Computed values

amorphous HfSiO4, Re on Hf's site, mean over sites, Fermi level at the valence band's top, against hcp Re and hcp Hf; DFT (r2SCAN) (remark: the same calculation in HSE06 failed its lab check; a learned potential made the glass); E_f (q = +3): 3.69 eV; E_f (q = +2): 4.26 eV; E_f (q = +1): 5.79 eV; E_f (q = 0): 7.92 eV; E_f (q = -1): 11.17 eV
Ca2Zn2In (space group Cmmm); DFT (r2SCAN); λ_dip (reflectance): 460 nm; reflectance at the dip minimum: 44 %
stannite SnHgCu2Te4, arsenic on the tin site (As_Sn), 1 in 4; r²SCAN+D3(BJ)-ATM; theoretical E_gap (HOMO-LUMO): 0.000 eV
trigonal GST, n-type carriers; r²SCAN + spin-orbit coupling (remark: The undoped crystal's own electrons and holes change the coefficient by 10 μV/K or more up to 10¹⁸ per cm³ at 300 K, up to 10¹⁹ at 600 K and up to 10²⁰ at 900 K, and the second set's often at heavier doping and lower temperature too. Those values, of which some even have their sign reversed, hang on the gap, and on giving electrons and holes the same relaxation time. r2SCAN usually makes a gap too narrow. HSE06 gives these bands a gap of 0.25 eV); Seebeck coefficient S at T = 300 K and doping concentration 1e+19 cm⁻³: -144 uV/K; Seebeck coefficient S at T = 300 K and doping concentration 1e+20 cm⁻³: -71 uV/K; Seebeck coefficient S at T = 300 K and doping concentration 1e+21 cm⁻³: -60 uV/K
Ta4AlTe8 (space group F-43m); r²SCAN+rVV10; mean Bader effective charge QB of Al: 1.94 e; mean Bader effective charge QB of Ta: 1.20 e; mean Bader effective charge QB of Te: -0.84 e
SnZn2SiAs4 (space group I-42m), +1.6% biaxial strain in the (001) plane, other dimensions held; PET-OMAD-S (machine-learned potential); minimum optical phonon frequency ω_min at the Γ point (imaginary modes negative): 69.10 cm^-1
YCsSe4 (space group P4/nbm), at 300 K; r²SCAN+rVV10; κL ∥ a (within one 100 nm grain): 1.5 W/(m K); κL along b in a single 100 nm grain: 1.5 W/(m K); intragranular κ_lat along the c axis (grain size 100 nm): 0.65 W/(m K)
BeCd3Se4 (space group P-43m), (110) slab, terminated by CdBeSe2 over Se, from the bulk band edges; r²SCAN+rVV10; surface electron affinity: 4.5 eV
La4ZnAl2 (space group R-3m); DFT (r2SCAN); abs. cross section per particle volume (small sphere in water, 400–700 nm): 16 μm²/μm³; abs. cross section per particle volume (small sphere in water, 700–1350 nm): 4.7 μm²/μm³
In4NiSr (space group Cmcm), (150) slab, no spin; DFT (r2SCAN); γ_surf: 0.8 J/m²
Ni2LaSrSb2 (space group P-3m1); DFT-PBEsol; near-Fermi-level density of states (DOS, window half-width ≈ 0.2 eV): 0.688 states/eV per atom; Voigt–Reuss–Hill shear modulus: 28.73 GPa; Hill Young's modulus EH: 76.25 GPa; elastic constant C11: 128.0 GPa; elastic constant C12: 86.23 GPa; elastic constant C13: 44.32 GPa
Sc4La2Ge3O2 (space group I4/mmm); DFT (r2SCAN); atomic volume: 20 A^3/atom
Bi2ScNaK2 (space group Ibam); r²SCAN+rVV10 shifted to the HSE06 gap; n∞: 2.67; optical dielectric constant: 7.14; optical constant n at 589 nm: 3.44; Δn (long-wavelength limit): 0.233; optical anisotropy Δn (589 nm): 0.904; threshold energy for direct absorption of 1 per micrometer: 1.77 eV
Al0.36Ge0.3Zr0.19La0.15O1.745 glass; r²SCAN+rVV10 (remark: a learned potential made the glass); electronic dielectric constant εel: 3.49; zero-frequency dielectric constant: 14.0
lithium pyrosilicate (Li6Si2O7) (space group P-421m), valence-band holes; r²SCAN + spin-orbit coupling (remark: The holes are so heavy that they may hop rather than move in bands, which the calculation assumes); peak thermoelectric power factor per relaxation time at 300 K: 11 ×10¹⁰ W/(m K² s); peak thermoelectric power factor per relaxation time at 600 K: 13 ×10¹⁰ W/(m K² s); peak thermoelectric power factor per relaxation time at 900 K: 13 ×10¹⁰ W/(m K² s)
ZrSmF7 (space group P21); DFT (r2SCAN); b-axis hole effective mass: 7.9 m_0
SrNa2SeS (space group P-3m1), 2 + 2 superlattice; DFT (r2SCAN); atomic volume: 26 A^3/atom
Cu2ZnSnS4 (space group C2); GW (G0W0@r²SCAN); theoretical Eg: 0.7 eV
Ni2IrZn6 (space group P-3m1); DFT (r2SCAN); 3d-projected electron count per Ni site in the occupied bands: 9.1; occupied Ni 3d band centre relative to EF: -1.77 eV; 5d-projected electron count per Ir site in the occupied bands: 8.6; occupied Ir 5d band centre relative to EF: -2.73 eV; 3d-projected electron count per Zn site in the occupied bands: 10; occupied Zn 3d band centre relative to EF: -7.73 eV
BiBa4Te3 (space group Pm-3m); r²SCAN+rVV10; atomic volume: 44 A^3/atom
nickel orthosilicate spinel, at 5 GPa; HLE17; magnetic moment: 0.6 μB per atom
I-42d CdSiAs2(110) deposited on I-42d ZnSnP2(110); r²SCAN+rVV10; W_sep: 1.68 J/m²; closest approach of atoms across the junction: 2.28 Å; potential step due to the interface dipole: -0.14 eV
magnesium telluride (MgTe) (space group Fm-3m); r²SCAN+rVV10; mean Bader effective charge QB of Mg: 1.65 e; mean Bader effective charge QB of Te: -1.65 e
PbAsF7 (space group P-1), (101) slab, terminated by F over half a plane of F, half a plane of F, AsF, F and F; r²SCAN+rVV10; theoretical Eg(surface): 5.01 eV
I4/mmm K2MgH4(001) on Pnnm Bi2O2S(011); r²SCAN+rVV10; W_sep: 0.524 J/m²; d_min (film–substrate): 2.11 Å; interfacial dipole shift: -1.18 eV
Ga4Cu2NiSr (space group R-3m); DFT (r2SCAN); perceptual lightness L*: 75; CIELAB red-green coordinate a*: 6; b* coordinate in CIELAB colour space: -1; chroma in the CIE L*a*b* colour space: 7
VRa2O2N2H (space group Pnma); r²SCAN+D4; magnetic moment: 0.0 μB per atom
calcite-type FeBO3 (space group R-3c), +1% uniaxial strain along [0001]; DFT (r2SCAN); theoretical Eg: 1.7 eV
CaRuRh2Ga4 (space group R-3m); DFT (r2SCAN); 4p-projected electron count per Ga site in the occupied bands: 2.1; occupied Ga 4p band centre relative to EF: -3.31 eV
Rb2PtI6 (space group Fm-3m), electrons; HSE06 + spin-orbit coupling; Seebeck coefficient S at T = 900 K and doping concentration 1e+18 cm⁻³: -495 uV/K; Seebeck coefficient S at T = 900 K and doping concentration 1e+19 cm⁻³: -395 uV/K; Seebeck coefficient S at T = 900 K and doping concentration 1e+20 cm⁻³: -207 uV/K; Seebeck coefficient S at T = 900 K and doping concentration 1e+21 cm⁻³: -59 uV/K
V3MoRu (space group C2/m); DFT (r2SCAN) (remark: metallic, and in good metals electrons carry most of the heat); ratio of bulk modulus to shear modulus: 2.23; longitudinal elastic wave velocity (vl): 6.79 km/s; transverse acoustic velocity: 3.60 km/s; Debye velocity: 4.02 km/s; θD: 501 K; minimal lattice thermal conductivity (k_min): 1.4 W/(m K)
Cd2SeS (space group P3m1), (10-10) slab, terminated by CdSe over CdS, from the bulk band edges; r²SCAN+rVV10; surface electron affinity: 4.9 eV